Simulation summary

Crystal & Symmetry & Method & Remark & Result \\
\hline
Mg$_{3}$S$_{4}$Sn & P4/mmm & DFT (r2SCAN) & - & unit cell volume (8 atoms) 157.3 Å³ \\
AlNiSc$_{2}$ & P4/mmm & hybrid DFT (HSE06) & - & unit cell volume 70.44 Å³; number of formula units Z 1 \\
V6CrGa & Pm-3 & hybrid DFT (HSE06) & - & unit cell volume 102.8 Å³; number of formula units Z 1 \\
Ba$_{5}$Mg & P4/mmm & hybrid DFT (HSE06) & - & unit cell volume (6 atoms) 358.3 Å³ \\
Pd$_{2}$Se$_{6}$Te & P$\bar{3}$1m & AM05 & - & unit cell volume (9 atoms) 188.3 Å³ \\
Cu$_{5}$Sn & F$\bar{4}$3m & hybrid DFT (HSE06) & - & unit cell volume 333.4 Å³; number of formula units Z 4; volume per atom 13.89 Å³ \\
CrMoN$_{5}$Nb$_{3}$ & P3m1 & PET-MAD-S 1.6 (machine-learned potential) & - & unit cell volume 102.2 Å³; number of atoms in the cell 10 \\
lonsdaleite silicon & - & DFT-PBE & - & unit cell volume (4 atoms) 81.67 Å³ \\
GaLuSSe$_{2}$TeZn & P1 & optB88-vdW & - & unit cell volume 191.2 Å³; number of atoms in the cell 7 \\
pyrochlore In$_{2}$O$_{7}$Pt$_{2}$ & - & r²SCAN+U & - & unit cell volume (88 atoms) 997.9 Å³; volume per atom 11.34 Å³ \\
AuSe$_{2}$Sr & C2/m & r²SCAN-L & doubtful: the cells may differ in a second way, such as a distortion that only some of them made, so their differences needn't come from the stated change & unit cell volume (8 atoms) 222.8 Å³ \\
Y2Ni3P5 & Ibam & DFT-PBE & - & unit cell volume (Z = 4) 602.8 Å³ \\